r2SCAN+rVV10 gives a self-trapped electron in CdAs2 (cadmium diarsenide) (I4122, No. 98) (remark: no self-trapped carrier was found) a polaron binding energy of 0.00 eV.
r2SCAN+rVV10 predicts that a self-trapped electron in RbAuBr4 (rubidium tetrabromoaurate) (P21/c, No. 14) has a polaron binding energy of 0.33 eV, an energy level below the conduction band minimum of 0.77 eV, a lattice deformation energy of 0.44 eV and a barrier height for site-to-site hopping of 0.17 eV.
r2SCAN+rVV10 gives a self-trapped electron in hexagonal antiperovskite Ba3SbN (remark: no self-trapped carrier was found) a polaron binding energy of 0.00 eV.